DFT results

formula  space group  case  method  remark  result
Cu$_{3}$Tb$_{3}$Sb$_{4}$  I$\bar{4}$3d, No. 220  point defect C$_{\mathrm{Sb}}$  r2SCAN with HSE06 band edges  -  unpaired electrons (charge 0) 1; unpaired electrons (charge -1) 0.00
ordered Ge$_{0.5}$Si$_{0.5}$O$_{2}$  P3$_{1}$21, No. 152  point defect O$_{\mathrm{i}}$  r2SCAN with HSE06 band edges  -  unpaired electrons (charge +1) 1; unpaired electrons (charge 0) 0.00; unpaired electrons (charge -1) 1; unpaired electrons (charge -2) 0.00
BaZrO3  I4/mcm  Ba vacancy  r2SCAN with HSE06 band edges  -  unpaired electrons (charge +2) 0.00; unpaired electrons (charge +1) 1; unpaired electrons (charge 0) 0.00; unpaired electrons (charge -1) 1; unpaired electrons (charge -2) 0.00
gray selenium  -  point defect As$_{\mathrm{Se}}$  r2SCAN+rVV10 with HSE06 band edges  -  unpaired electrons (charge 0) 1; unpaired electrons (charge -1) 0.00
Ga$_{6}$Ca$_{5}$O$_{14}$  Cmc2$_{1}$, No. 36  point defect F$_{\mathrm{O}}$, Wyckoff position 8b at (0.16, 0.15, 0.91)  r2SCAN with HSE06 band edges  -  unpaired electrons (charge +1) 0.00; unpaired electrons (charge 0) 1; unpaired electrons (charge -1) 0.00
Ga4SnO7  Pmn21  interstitial Ga  r2SCAN with HSE06 band edges  further charges may be stable  unpaired electrons (charge +3) 0.00; unpaired electrons (charge +2) 1; unpaired electrons (charge +1) 0.00
HgAg$_{4}$Ge$_{2}$S$_{7}$  Cc, No. 9  point defect Co$_{\mathrm{Ge}}$, crystallographic site 4a located at 0.35, 0.33, 0.78  r2SCAN with HSE06 band edges  -  unpaired electrons (charge +1) 0.00; unpaired electrons (charge 0) 3; unpaired electrons (charge -1) 4; unpaired electrons (charge -2) 3
fibrous red phosphorus  -  point defect Li$_{\mathrm{i}}$  r2SCAN+rVV10 with HSE06 band edges  -  unpaired electrons (charge +1) 0.00; unpaired electrons (charge 0) 1
thorium oxyselenide  P4/nmm, No. 129  point defect Vac$_{\mathrm{Se}}$  r2SCAN with HSE06 band edges  further charges may be stable  unpaired electrons (charge +2) 0.00; unpaired electrons (charge +1) 1
ordered Mg$_{0.5}$Cd$_{0.25}$Zn$_{0.25}$Se  I$\bar{4}$2m, No. 121  point defect In$_{\mathrm{Cd}}$  r2SCAN+rVV10 with HSE06 band edges  further charges may be stable  unpaired electrons (charge +1) 0.00; unpaired electrons (charge 0) 1
Ca$_{2}$Se$_{3}$O$_{8}$  P$\bar{1}$, No. 2  point defect Li$_{\mathrm{i}}$  r2SCAN with HSE06 band edges  further charges may be stable  unpaired electrons (charge +1) 0.00; unpaired electrons (charge 0) 1
Rb2AgAs3Se6  P21/c  Sn on As's site, site 4e at 0.34 0.54 0.37  r2SCAN+rVV10 with HSE06 band edges  -  unpaired electrons (charge +1) 0.00; unpaired electrons (charge 0) 1; unpaired electrons (charge -1) 0.00
Al$_{2}$SiO$_{5}$  Pnnm, No. 58  point defect Si$_{\mathrm{i}}$  r2SCAN with HSE06 band edges  -  unpaired electrons (charge +4) 0.00; unpaired electrons (charge +2) 0.00; unpaired electrons (charge +1) 1; unpaired electrons (charge 0) 0.00; unpaired electrons (charge -1) 1; unpaired electrons (charge -2) 2
Na2AuSb  Cmcm  Eu on Na's site  r2SCAN+rVV10 with HSE06 band edges  further charges may be stable  unpaired electrons (charge +1) 7
TiCa$_{2}$O$_{4}$  Pnma, No. 62  point defect Al$_{\mathrm{Ti}}$  r2SCAN with HSE06 band edges  further charges may be stable  unpaired electrons (charge 0) 1; unpaired electrons (charge -1) 0.00
schafarzikite-type MgSb$_{2}$O$_{4}$  -  point defect Li$_{\mathrm{Mg}}$  r2SCAN with HSE06 band edges  further charges may be stable  unpaired electrons (charge 0) 1; unpaired electrons (charge -1) 0.00
pyrite-type ruthenium ditelluride  -  point defect N$_{\mathrm{Te}}$  r2SCAN with HSE06 band edges  further charges may be stable  unpaired electrons (charge +3) 0.00; unpaired electrons (charge +2) 1
Zn2SnO4  Cmmm  Zn on Sn's site  r2SCAN with HSE06 band edges  -  unpaired electrons (charge 0) 2; unpaired electrons (charge -1) 1; unpaired electrons (charge -2) 0.00
Cs3ZnH5  I4/mcm  Mn substitutional on Zn (Mn_Zn)  r2SCAN with HSE06 band edges  -  unpaired electrons (charge +1) 4; unpaired electrons (charge 0) 5; unpaired electrons (charge -1) 4
Sr$_{2}$TeF$_{2}$  I4/mmm, No. 139  point defect Vac$_{\mathrm{Te}}$  r2SCAN with HSE06 band edges  further charges may be stable  unpaired electrons (charge +2) 0.00; unpaired electrons (charge +1) 1; unpaired electrons (charge 0) 0.00
BaMgO2  Cmcm  N on O's site, site 4c at 0 0.69 0.25  r2SCAN with HSE06 band edges  -  unpaired electrons (charge +1) 2; unpaired electrons (charge 0) 1; unpaired electrons (charge -1) 0.00
FeSi$_{4}$P$_{4}$  P1, No. 1  point defect O$_{\mathrm{P}}$, crystallographic site 1a located at 0.76, 0.64, 0.56  r2SCAN with HSE06 band edges  -  unpaired electrons (charge +1) 0.00; unpaired electrons (charge 0) 1; unpaired electrons (charge -1) 0.00
C$_{4}$H$_{6}$N$_{8}$S$_{2}$  P2$_{1}$/c, No. 14  point defect Vac$_{\mathrm{N}}$, 4e site (0.07, 0.72, 0.49)  r2SCAN+rVV10 with HSE06 band edges  further charges may be stable  unpaired electrons (charge 0) 1
Sr7Hf(BO3)6  R-3  Hf on Sr's site, site 3a at 0 0 0  r2SCAN with HSE06 band edges  -  unpaired electrons (charge +2) 0.00; unpaired electrons (charge +1) 1; unpaired electrons (charge 0) 0.00
Nb$_{2}$SiTe$_{4}$  P2$_{1}$/c, No. 14  point defect H$_{\mathrm{i}}$  r2SCAN+rVV10 with HSE06 band edges  -  unpaired electrons (charge +1) 0.00; unpaired electrons (charge 0) 1
alpha-MoO3  Pnma  Nb on Mo's site  r2SCAN+rVV10 with HSE06 band edges  further charges may be stable  unpaired electrons (charge +3) 0.00; unpaired electrons (charge +2) 1; unpaired electrons (charge 0) 1; unpaired electrons (charge -1) 0.00
BaPt2S3  P41212  S vacancy, site 8b at 0.17 0.26 0.75  r2SCAN with HSE06 band edges  further charges may be stable  unpaired electrons (charge +1) 1; unpaired electrons (charge 0) 0.00
In3AlSb4  I-42m  Mn on In's site, site 4d at 0 0.5 0.25  r2SCAN+rVV10 with HSE06 band edges  further charges may be stable  unpaired electrons (charge 0) 4; unpaired electrons (charge -1) 5
ZnSnSbAs  Cc  O on As's site  r2SCAN+rVV10 with HSE06 band edges  -  unpaired electrons (charge +1) 0.00; unpaired electrons (charge 0) 1; unpaired electrons (charge -1) 0.00
lanthanum zirconate  Fd$\bar{3}$m, No. 227  point defect Vac$_{\mathrm{La}}$  r2SCAN with HSE06 band edges  -  unpaired electrons (charge +3) 0.00; unpaired electrons (charge +2) 1; unpaired electrons (charge +1) 0.00; unpaired electrons (charge 0) 1; unpaired electrons (charge -1) 0.00; unpaired electrons (charge -3) 0.00
ZrIn$_{3}$Sc$_{3}$Se$_{8}$  R$\bar{3}$m, No. 166  point defect Sc$_{\mathrm{In}}$  r2SCAN+rVV10 with HSE06 band edges  further charges may be stable  unpaired electrons (charge +1) 1
magnesia  -  point defect S$_{\mathrm{O}}$  r2SCAN with HSE06 band edges  further charges may be stable  unpaired electrons (charge +1) 1; unpaired electrons (charge 0) 0.00